DFT results

Cs2LiCoC6N6 (Fm-3m); r²SCAN; conventional cell volume 1140 Å³; number of atoms in the cell 64; volume per atom 17.82 Å³
Ca₂Sr₂AsS₂Cl (Imm2, no. 44); r²SCAN; conventional cell volume 427.8 Å³; number of atoms in the cell 16
ZnS (C2/m, no. 12); r²SCAN; conventional cell volume (40 atoms) 800.0 Å³
Co5Ir2 (C2/m); r²SCAN; conventional cell volume 170.2 Å³; number of atoms in the cell 14
AlZnPt (F-43m, no. 216); rSCAN; conventional cell volume 205.2 Å³; number of formula units Z 4
Nb₂Cs₃AsSe₁₁ (Cc, no. 9); MS2; conventional cell volume 2232 Å³; number of atoms in the cell 68
Sc₃HfN₄ (Pm-3m, no. 221); rSCAN; conventional cell volume (8 atoms) 90.78 Å³
Ga₄Ru₂Y₃ (C2/m, no. 12); r²SCAN; conventional cell volume (18 atoms) 358.2 Å³
Ga₃Nb₆N₂ (P6₃/mcm, no. 193); r²SCAN; conventional cell volume (22 atoms) 330.9 Å³
PdTa₂ (I4/mcm, no. 140); GGA-PBEsol; conventional cell volume 204.4 Å³; number of atoms in the cell 12
Pt₃SiGe (Cmcm, no. 63); HSE; conventional cell volume 309.9 Å³; number of formula units Z 4
BaBH₄Br (R3m, no. 160); r²SCAN; conventional cell volume (hexagonal axes, Z = 3) 334.7 Å³
V4TiNbGa4 (P4/m); HSE12s; conventional cell volume (10 atoms) 146.2 Å³
TiZnF₆ (R-3, no. 148); r²SCAN+U+rVV10; conventional cell volume (hexagonal axes, Z = 3) 292.3 Å³
GaCaSb₂ (C2/m, no. 12); r²SCAN; conventional cell volume 456.2 Å³; number of atoms in the cell 16
Mo₂NbB₆ (R-3m, no. 166); r²SCAN; conventional cell volume (hexagonal axes) 241.1 Å³; number of formula units Z 3; volume per atom 8.929 Å³
Pt₃Se₄ (R-3m, no. 166); r²SCAN+rVV10; conventional cell volume (hexagonal axes) 419.8 Å³; number of formula units Z 3
HgYCsSe₃ (Cmcm, no. 63); PET-OMat-S (machine-learned potential); conventional cell volume 788.6 Å³; number of formula units Z 4
AlAgTe₂ (Pmc2₁, no. 26); GGA-PBE; conventional cell volume 251.3 Å³; number of atoms in the cell 8
Sc5SnSi2 (I4/mcm); r²SCAN; conventional cell volume 669.8 Å³; number of formula units Z 4
Sr3ZnV12O32 (Cm); r²SCAN+U; conventional cell volume (96 atoms) 1305 Å³
MnRuP (Pnma); r²SCAN; conventional cell volume (Z = 4) 162.1 Å³
CaSrO₂ (P4/mmm, no. 123); r²SCAN+D3(BJ); conventional cell volume 61.58 Å³; number of formula units Z 1
WMoS4 (Pc); HSE06+D3; conventional cell volume 214.3 Å³; number of formula units Z 2
H₂As₂ZrO₆ (P-3m1, no. 164); MACE-MPA-0+D3(BJ) (machine-learned potential) (remark: doubtful: it relaxed to a cell whose proportions differ from the given one's by over 8%); conventional cell volume (11 atoms) 172.2 Å³
CdMgSTe (Pmm2, no. 25); r²SCAN; conventional cell volume (4 atoms) 115.2 Å³; volume per atom 28.81 Å³
Sn₄NiCo (P4/mmm, no. 123); MACE-MPA-0 (machine-learned potential); conventional cell volume 121.3 Å³; number of formula units Z 1
KCsGe₂Sb₂ (P3m1, no. 156); PET-OMat-S (machine-learned potential); conventional cell volume 212.7 Å³; number of atoms in the cell 6
Mg₃Ca₅ (Cmmm, no. 65); r²SCAN; conventional cell volume (16 atoms) 545.9 Å³
Al₃YO₆ (R3, no. 146); HSE; conventional cell volume (hexagonal axes) 286.9 Å³; number of formula units Z 3; volume per atom 9.565 Å³
Al₇Zn₂Mo₂ (C2/m, no. 12); r²SCAN; conventional cell volume (22 atoms) 344.3 Å³
Al₇La₂ (P-3m1, no. 164); r²SCAN; conventional cell volume (Z = 1) 190.7 Å³